Calculated properties

1. Ba$_3$S$_2$Te (10$\bar{1}$0) (P$\bar{3}$m1), Ba (out of BaS) termination above S (out of BaS) and BaTe: r2SCAN+rVV10 surface energy 0.8 J/m2